Simulation summary

NaCuClI [P3m1], neutral vacancy on the copper sublattice, 36-atom supercell, elemental reference states / r2SCAN (remark: doubtful: it includes the strain energy of another functional's geometry) / defect formation enthalpy ΔHf -0.21 eV